First-principles data

the copper gallium chloride CuGaCl4 in P-42c, no. 112 was studied in r²SCAN, where its unit cell volume equals 299.4 Å³ and its number of atoms in the cell equals 12.

the nickel palladium silicide NiPdSi in F-43m, no. 216 was studied in PET-OMat-S (machine-learned potential), where its unit cell volume equals 169.3 Å³ and its number of atoms in the cell equals 12.

Within MACE-MPA-0 (machine-learned potential), rock-salt ScP in Fm-3m is found to have a unit cell volume of 150.0 Å³, a number of atoms in the cell of 8 and a volume per atom of 18.74 Å³.

BiGeSbO6 in P312, no. 149 was studied in HSE06, where its unit cell volume (Z = 1) equals 114.3 Å³ and its volume per atom equals 12.70 Å³.

AlB2-type vanadium diboride in P6/mmm, no. 191 was studied in r²SCAN, where its unit cell volume (Z = 1) equals 23.26 Å³.

Within r²SCAN, the platinum germanide Pt3Ge2 in Pnma, no. 62 is found to have a unit cell volume (40 atoms) of 644.4 Å³.

Within r²SCAN, the lanthanum yttrium gallium oxide LaY2GaO6 in P21, no. 4 is found to have a unit cell volume of 287.4 Å³ and a number of atoms in the cell of 20.

Within MACE-MPA-0 (machine-learned potential), magnesium silicide in Fm-3m, no. 225 is found to have a unit cell volume (Z = 4) of 255.2 Å³.

Within GGA-PBEsol, the chromium indium carbide Cr2InC in R3m, no. 160 is found to have a unit cell volume (hexagonal axes, Z = 3) of 145.4 Å³ and a volume per atom of 12.12 Å³.

Within WC, intermetallic AgPdGa in P-6m2, no. 187 is found to have a unit cell volume (3 atoms) of 46.56 Å³ and a volume per atom of 15.52 Å³.

Nb10V14InSn7H2 in Cmmm, no. 65 was studied in r²SCAN, where its unit cell volume (Z = 2) equals 1109 Å³.

intermetallic YRh3Al in Pm-3m, no. 221 was studied in LDA, where its unit cell volume equals 86.43 Å³ and its number of atoms in the cell equals 5.

Within LDA, the gallium aluminum antimonide GaAl2Sb3 in P3m1, no. 156 is found to have a unit cell volume (Z = 1) of 169.1 Å³ and a volume per atom of 28.19 Å³.

Within PBE+D3(BJ), zinc-blende cadmium telluride is found to have a unit cell volume of 274.3 Å³ and a number of atoms in the cell of 8.

Within r2SCAN+rVV10, Mg3Mn(BF4)8 in P2/m, no. 10 is found to have a unit cell volume (44 atoms) of 534.6 Å³.

the lithium thallium cadmium bromide LiTlCdBr4 in P21/m, no. 11 was studied in r2SCAN+rVV10, where its unit cell volume equals 406.1 Å³ and its number of formula units Z equals 2.

Within SevenNet-l3i5 (machine-learned potential), CuGaSi2O6 in R3, no. 146 is found to have a unit cell volume (hexagonal axes) of 272.1 Å³ and a number of atoms in the cell of 30.

Within LDA, intermetallic NiMn in R-3m, no. 166 is found to have a unit cell volume (hexagonal axes, Z = 3) of 59.94 Å³.

Within r2SCAN+rVV10, Rb6PdGe4Cl24 in C2/m, no. 12 is found to have a unit cell volume (Z = 2) of 2007 Å³.

intermetallic Rh3Cu2Ag2 in Cmcm, no. 63 was studied in MACE-MPA-0 (machine-learned potential), where its unit cell volume (28 atoms) equals 413.7 Å³.

the barium bismuth vanadium oxide Ba2BiVO6 in I4/m, no. 87 was studied in GGA-PBE, where its unit cell volume equals 305.4 Å³, its number of formula units Z equals 2 and its volume per atom equals 15.27 Å³.

PtCuGa4 in P4/mmm was studied in r²SCAN, where its unit cell volume (Z = 1) equals 100.3 Å³.

Within HSE06+D3, CdCl2-type nickel(II) chloride (remark: D3 may have made this false) is found to have a unit cell volume (hexagonal axes, Z = 3) of 176.1 Å³.

Mn4FeGe3 in P-31m was studied in r²SCAN, where its unit cell volume (Z = 2) equals 221.8 Å³.